First-principles data

r²SCAN gives γ-TeO2 a heat capacity at constant volume (50 K) of 13.8 J/(mol K), a heat capacity at constant volume (100 K) of 29.4 J/(mol K), a heat capacity at constant volume (200 K) of 48.6 J/(mol K), a heat capacity at constant volume (298 K) of 58.5 J/(mol K), a heat capacity at constant volume (600 K) of 69.6 J/(mol K) and a heat capacity at constant volume (1000 K) of 72.9 J/(mol K). In experiments on TeO2 (P41212), the heat capacity is 63.9 J/(mol K) (298 K). r²SCAN predicts that MgAuO2 [Cmmm] has a heat capacity at constant volume (50 K) of 14.0 J/(mol K), a heat capacity at constant volume (100 K) of 34.0 J/(mol K), a heat capacity at constant volume (200 K) of 64.0 J/(mol K), a heat capacity at constant volume (298 K) of 79.2 J/(mol K), a heat capacity at constant volume (600 K) of 93.6 J/(mol K) and a heat capacity at constant volume (1000 K) of 97.6 J/(mol K). r²SCAN predicts that defect chalcopyrite HgAl2Se4 has a heat capacity at constant volume (50 K) of 61.6 J/(mol K), a heat capacity at constant volume (100 K) of 107.1 J/(mol K), a heat capacity at constant volume (200 K) of 147.0 J/(mol K), a heat capacity at constant volume (298 K) of 160.3 J/(mol K), a heat capacity at constant volume (600 K) of 170.8 J/(mol K) and a heat capacity at constant volume (1000 K) of 172.9 J/(mol K). r²SCAN predicts that orthorhombic HoWB4 [Pbam] has a heat capacity at constant volume (50 K) of 13.2 J/(mol K), a heat capacity at constant volume (100 K) of 36.0 J/(mol K), a heat capacity at constant volume (200 K) of 70.8 J/(mol K), a heat capacity at constant volume (298 K) of 97.8 J/(mol K), a heat capacity at constant volume (600 K) of 132.0 J/(mol K) and a heat capacity at constant volume (1000 K) of 142.8 J/(mol K).